DFT results

1. CoZrSi (Pnma): r2SCAN volume 15 A^3/atom
2. SrY2BiSe6 (P21/c): r2SCAN net spin moment 0.0 μB/atom
3. InSc3Se6 (C2/m): r2SCAN+rVV10 volume 26 A^3/atom
4. AlNa3F6 (Immm), holes in the valence band: r2SCAN+SOC Seebeck coefficient (1e+18 cm⁻³ doping, 900 K) 899 μV K⁻¹, Seebeck coefficient (1e+19 cm⁻³ doping, 900 K) 701 μV K⁻¹, Seebeck coefficient (1e+20 cm⁻³ doping, 900 K) 502 μV K⁻¹, Seebeck coefficient (1e+21 cm⁻³ doping, 900 K) 304 μV K⁻¹
5. NiIrGeSi (Pmn2_1): MS-PBEl (remark: doubtful: it includes the strain energy of another functional's geometry) enthalpy of formation -0.5 eV per atom
6. AgPdSrSb2 (I-4m2): r2SCAN+rVV10 number of 5p electrons per antimony atom in filled states 3.9, centre of gravity of the occupied Sb 5p states with respect to the Fermi energy -3.41 eV
7. Zn6PtMg2 (C2/m): r2SCAN (remark: elastically unstable) elastic stiffness C46 -20.0 GPa
8. ZnRu5Nb4 (P4/mmm), neutral point defect Vac_Nb (14-fold site), 40-atom cell, from the pure elements: PBEsol (remark: doubtful) E_f 2.4 eV
9. Rb3SmTb2Te6 (C2/m): r2SCAN+rVV10 (remark: 4f levels left out) energy above the convex hull 0.0 meV atom⁻¹, D_calc 5.54 g cm⁻³, heat of formation with spin-orbit effects included -1.647 eV per atom
10. chalcopyrite SnCdSb2: r2SCAN+SOC (remark: The undoped crystal's own electrons and holes change the coefficient by 10 μV/K or more up to 10¹⁹ per cm³ at 300 K, up to 10¹⁹ at 600 K and up to 10²⁰ at 900 K, and the second set's often at heavier doping and lower temperature too. Those values, of which some even have their sign reversed, hang on the gap, and on giving electrons and holes the same relaxation time. r2SCAN usually makes a gap too narrow) S (undoped, τ ∝ 1/DOS, 300 K) -95 μV K⁻¹, S (undoped, τ ∝ 1/DOS, 600 K) -63 μV K⁻¹, S (undoped, τ ∝ 1/DOS, 900 K) -53 μV K⁻¹
11. orthorhombic Co2Si(101)/cubic RuAl(111) interface: r2SCAN+rVV10 W_sep 4.93 J/m2, shortest nearest-neighbor distance across the interface 2.18 angstrom, contact potential 0.28 eV
12. Ga3AlO6 (R-3), F on O's site, site 18f at 0.01 0.7 0.12: r2SCAN with HSE06 band edges E(0/+) - E_VBM 5.25 eV, E_CBM - E(0/+) 0.02 eV
13. IrCa4O6 (R-3c), oxygen vacancy diffusion, path: the easiest: r2SCAN on a learned potential's paths diffusion energy barrier 1.20 eV
14. h-BN (P63/mmc): G0W0+BSE lowest direct exciton binding energy 0.852 eV, first bright exciton energy EX 5.771 eV, refractive index at 589 nm including excitonic effects 2.109 [expt.: exciton binding energy = 130 meV (hexagonal), refractive index = 1.952 (3-coordinated, at 589 nm, mean over crystal directions)]
15. ThCsS3 (C2/m): r2SCAN+rVV10 electron effective mass 1.40 m_e
16. NpInFeO6 (P4_2nm): r2SCAN+U number of 6d electrons per neptunium atom in filled states 1.6, occupied Np 6d band centre relative to the VBM -3.72 eV, number of 5f electrons per neptunium atom in filled states 3.5, occupied Np 5f band centre relative to the VBM -1.75 eV, number of 2p electrons per oxygen atom in filled states 4.7, occupied O 2p band centre relative to the VBM -2.55 eV
17. okayamalite (Ca2SiB2O7), point defect Be_B: r2SCAN with HSE06 band edges (remark: further charges may be stable) zero-phonon line for electron capture in charge state 0 6.20 eV, Franck–Condon shift for electron capture at charge 0 1.27 eV, average phonon energy for electron capture in charge state 0 73 meV, lower limit on the Huang–Rhys factor for electron capture by a center of charge 0 17.3, classical CC-diagram barrier to nonradiative electron trapping by a defect of charge 0 4.80 eV, emission maximum assuming radiative electron capture by a center of charge 0 4.93 eV
18. Sc(0001) bonded to V2C(110): r2SCAN+rVV10 W_sep 3.69 J/m2, metal–substrate work of adhesion Wa (not exceeding 2σ_metal) 3.00 J/m2, contact angle θ 0 °, equilibrium interface separation deq 1.72 angstrom
19. Ca3P2 (C2/m): r2SCAN+rVV10 slope of ω(P) for the highest-energy phonon 7.6 cm-1/GPa, mode Grüneisen parameter of the highest-frequency phonon 0.94, minimum mode Grüneisen parameter for frequencies at or above 50 cm-1 -0.5, K 42 GPa
20. ZnMo4GeC2 (P-6m2): r2SCAN distance between the nearest molybdenum and carbon atoms 2.10 angstrom, distance between the nearest molybdenum and germanium atoms 2.66 angstrom, distance between the nearest molybdenum and zinc atoms 2.79 angstrom
21. Mo5Nb2Ta (I4/mmm): PBEsol+DMFT largest long-lived d-shell local moment in the paramagnetic state 0.089 μB, max. instantaneous d moment 1.756 μB, effective mass enhancement 1.087
22. NiMnV6 (Pm-3): r2SCAN volume 13 A^3/atom
23. AlZr2Mg (P4/mmm): r2SCAN 4d-projected local density of states at the Fermi level per eV per zirconium atom 1.43, 3p-projected local density of states at the Fermi level per eV per aluminum atom 0.26
24. Ge0.3333O0.6667 glass, point defect S_O: HSE06 (remark: this method missed its lab check; a learned potential made the glass; only 2 of 6 sites gave a value) spread (1σ) across sites of the vertical defect level above Ev for charge +2 to +1 0.24 eV